## MoTiN2 (P63/mmc)
r2SCAN meta-GGA results
shear modulus: 139 GPa
Young's modulus: 364 GPa

## SrS2C2N2 (C2/c), V_Sr
r²SCAN with HSE06 band edges results
remark: further charges may be stable
transition level above valence band (-1/-2): 1.98 eV
transition level below conduction band (-1/-2): 3.03 eV

## Al4Hf2Y (I4/mmm), +1.6% biaxial strain in the (001) plane
DFT (PBEsol) results
density of states within about 0.2 eV of the Fermi level: 0.880 states/eV per atom
energy relative to the unstrained cell: 6.132 meV/atom
mean in-plane stress, positive in tension: 2.999 GPa

## CH6ClN2NaO2 (Pmn21)
r²SCAN+rVV10 results
nearest neighbours (O–H): 0.98 Å
nearest neighbours (N–H): 1.01 Å
nearest neighbours (C–O): 1.26 Å
nearest neighbours (H–Cl): 2.16 Å
nearest neighbours (Na–O): 2.31 Å

## C5FeO5 (C2/c), -1% biaxial strain in the (001) plane
r²SCAN+rVV10 results
remark: doubtful
hole mass (harmonic mean over directions): 5.837 m_e

## FeBi3O7 (P21)
r²SCAN+U and PBEsol+U results
static dielectric constant: 30.9

## Y2Cu2O5 (Pnma), Cu and Y on each other's sites, charge: 0
r2SCAN meta-GGA results
remark: ends as another defect, in which an exchanged atom lies far from the site that it was given
energy to exchange two nearby atoms: 3.00 eV

## Ta2Ag (Fmmm), on the lattice of Ta2Zn
SG4 results
density of states within about 0.2 eV of the Fermi level: 0.678 states/eV per atom
mean Fermi velocity: 4.688 10⁵ m/s

## Bi5InLa2 (Cmmm)
r²SCAN+rVV10 results
formation energy: -0.63 eV/atom

## Rh7Si (Pmm2)
r²SCAN+rVV10 results
density of states within about 0.4 eV of the Fermi level: 1.217 states/eV per atom

## C3Sb5As (P-1)
r²SCAN+rVV10 results
formation energy: 0.02 eV/atom

## Pb7Se3Te4 (R-3m), +0.8% uniaxial strain along [0001]
HSE06 hybrid DFT results
calculated band gap: 0.97 eV

## spinel MgDy2Se4, V_Se[0], Se-rich
r2SCAN meta-GGA results
formation energy: 4.80 eV

## Au3In4 (C2/m), neutral B interstitial, 28-atom cell
DFT (PBEsol) results
density of states within about 0.4 eV of the Fermi level: 0.351 states/eV per atom

## Li3Sc2PuS6 (C2/m)
r2SCAN meta-GGA results
volume: 19.1 Å³/atom

## CaH2P2O7 (C2/c)
r²SCAN+rVV10 results
magnetic moment: 0.00 μB/atom